DFT results

When the (211) surface of Mg5Ga3 in I4/mcm is calculated with r²SCAN, the electron work function is 3.91 eV.

When RbBaYWO6 in F-43m (temperature: 300) is calculated with derived from AMSET without the carriers' screening of phonons (r²SCAN's bands fitted to HSE06's, with spin-orbit coupling), and from the phonons' Boltzmann equation (r²SCAN), the peak n-type ZT at 900 K with the lattice thermal conductivity scaled from 300 K is 0.6.